{"formula": "Ir3AsP", "sg": "I4/mmm", "xc": "DFT (r2SCAN)", "unit cell volume [Å³]": 343.8, "number of atoms in the cell": 20, "volume per atom [Å³]": 17.19}
{"formula": "PdTeSe", "sg": "P3m1", "xc": "rev-vdW-DF2", "volume of the unit cell [Å³]": 68.66, "number of atoms in the cell": 3}
{"formula": "Tl2PbCuCl6", "sg": "I4mm", "xc": "r²SCAN+rVV10", "cell volume (20 atoms) [Å³]": 538.4}
{"formula": "WNiSi", "sg": "Amm2", "xc": "SevenNet-l3i5 (machine-learned potential)", "unit cell volume (Z = 8) [Å³]": 301.1}
{"formula": "Mg₂Mo₃O₈", "sg": "P3m1", "xc": "DFT (r2SCAN)", "cell volume V (Z = 1) [Å³]": 144.2}
{"formula": "Fe₄Co₅", "sg": "I4/mmm", "xc": "hybrid DFT (HSE06)", "remark": "doubtful: it relaxed to a cell whose proportions differ from the given one's by over 8%", "volume of the unit cell (18 atoms) [Å³]": 215.4}
{"formula": "CsI₃", "sg": "I4/mmm", "xc": "DFT-PBEsol", "cell volume [Å³]": 327.1, "number of atoms in the cell": 8}
{"formula": "Ni₂AgAl₄", "sg": "R3m", "xc": "MACE-MPA-0 (machine-learned potential)", "unit cell volume (hexagonal axes) [Å³]": 305.4, "number of formula units Z": 3}
{"formula": "Pb₃Ge", "sg": "C2/m", "xc": "SevenNet-0 (machine-learned potential)", "unit cell volume [Å³]": 469.6, "number of formula units Z": 4}
{"formula": "TiNbO₄", "sg": "P2₁/c", "xc": "DFT (r2SCAN)", "volume of the unit cell [Å³]": 134.4, "number of atoms in the cell": 12}
{"formula": "WRu8", "sg": "I4/mmm", "xc": "GFN1-xTB (tight binding)", "cell volume [Å³]": 258.9, "number of formula units Z": 2}
{"formula": "AuAg", "sg": "P4/nmm", "xc": "PET-MAD-S 1.6 (machine-learned potential)", "unit cell volume [Å³]": 70.53, "number of atoms in the cell": 4}
{"formula": "TiV₂C₂", "sg": "R-3m", "xc": "DFT (r2SCAN)", "volume of the unit cell (hexagonal axes, Z = 3) [Å³]": 158.6}
{"formula": "Cu3(TeO3)2F2", "sg": "C2/m", "xc": "r²SCAN+U+rVV10", "conventional cell volume (Z = 2) [Å³]": 370.8}
{"formula": "Ti₅NbO₁₀", "sg": "Amm2", "xc": "MACE-MPA-0 (machine-learned potential)", "volume of the unit cell [Å³]": 383.4, "number of formula units Z": 2}
{"formula": "PdInAgCu", "sg": "P4mm", "xc": "optB88-vdW", "conventional cell volume [Å³]": 67.48, "number of atoms in the cell": 4}
{"formula": "LiBa₂Bi₃", "sg": "I4mm", "xc": "r²SCAN+rVV10", "volume of the conventional unit cell [Å³]": 409.9, "number of formula units Z": 2}
{"formula": "ScI₃O₉", "sg": "P6₃", "xc": "SevenNet-0 (machine-learned potential)", "conventional cell volume (Z = 2) [Å³]": 432.6}
{"formula": "NiCuAl", "sg": "P3m1", "xc": "DFT-PBEsol", "cell volume [Å³]": 36.10, "number of formula units Z": 1, "volume per atom [Å³]": 12.03}
{"formula": "La₂Ag₃AuSi₄", "sg": "C222", "xc": "PET-MAD-S 1.6 (machine-learned potential)", "unit cell volume [Å³]": 390.6, "number of formula units Z": 2}
{"formula": "TaFeB", "sg": "P-62m", "xc": "DFT (r2SCAN)", "unit cell volume (9 atoms) [Å³]": 98.73}
{"formula": "Sb₂AsS₂", "sg": "C2/m", "xc": "rev-vdW-DF2", "unit-cell volume [Å³]": 484.9, "number of atoms in the cell": 20, "volume per atom [Å³]": 24.24}
{"formula": "LiH", "sg": "P6₃/mmc", "xc": "PET-OMAD-S (machine-learned potential)", "cell volume (4 atoms) [Å³]": 36.13, "volume per atom [Å³]": 9.034}
{"formula": "Prussian blue analogue CsMnCr(CN)₆", "xc": "DFT (r2SCAN)", "unit cell volume (Z = 4) [Å³]": 1258}
{"formula": "TaTiSi", "sg": "I4/mmm", "xc": "PET-MAD-S 1.6 (machine-learned potential)", "conventional cell volume [Å³]": 186.4, "number of atoms in the cell": 12}
{"formula": "rock-salt BaTe", "sg": "Fm-3m", "xc": "rev-vdW-DF2", "volume of the unit cell [Å³]": 342.5, "number of formula units Z": 4}
{"formula": "ZnCdTe₂", "sg": "P-4m2", "xc": "DFT (r2SCAN)", "cell volume V [Å³]": 126.1, "number of formula units Z": 1, "volume per atom [Å³]": 31.51}
{"formula": "BaPbTiO₄", "sg": "I4mm", "xc": "LDA+U", "cell volume V (Z = 2) [Å³]": 199.0}
{"formula": "cubic BaTiO₃", "xc": "PET-OMAD-S+D3(BJ) (machine-learned potential)", "unit-cell volume [Å³]": 61.48, "number of atoms in the cell": 5}
{"formula": "ScAuAgGa", "sg": "F-43m", "xc": "DFT (r2SCAN)", "cell volume [Å³]": 280.6, "number of formula units Z": 4, "volume per atom [Å³]": 17.54}
{"formula": "AgPd3S4", "sg": "P42/m", "xc": "r²SCAN+rVV10", "unit cell volume (Z = 2) [Å³]": 289.0}
{"formula": "LiSrAs", "sg": "P-6m2", "xc": "DFT (r2SCAN)", "volume of the conventional unit cell (3 atoms) [Å³]": 72.45}